1. Pb6Bi2Po2S7 (R-3m): r²SCAN+rVV10 Po 6p electron count per atom (filled states) 4.2, occupied Po 6p band centre relative to the VBM -2.20 eV, S 3p electron count per atom (filled states) 4.7, occupied S 3p band centre relative to the VBM -2.68 eV
2. AgAuBr4 (C2/c): r²SCAN+rVV10 Ag 4d electron count per atom (filled states) 9.9, occupied Ag 4d band centre relative to the VBM -2.21 eV, Au 5d electron count per atom (filled states) 9.2, occupied Au 5d band centre relative to the VBM -4.36 eV, Br 4p electron count per atom (filled states) 5.3, occupied Br 4p band centre relative to the VBM -2.50 eV
3. Pt2PdIn (P21/m): r²SCAN In 5p electron count per atom (filled states) 2.1, centre of gravity of the occupied In 5p states with respect to the Fermi energy -4.25 eV
4. Ba3Al2Se6 (C2/c): r²SCAN+rVV10 Ba 5p electron count per atom (filled states) 6.0, occupied Ba 5p band centre relative to the VBM -12.42 eV, Al 3p electron count per atom (filled states) 1.8, Se 4p electron count per atom (filled states) 5.1, occupied Se 4p band centre relative to the VBM -1.65 eV